formula  space group  functional  heat of formation [eV atom⁻¹]
Ba<sub>2</sub>AuAs  #225  r2SCAN  -1.1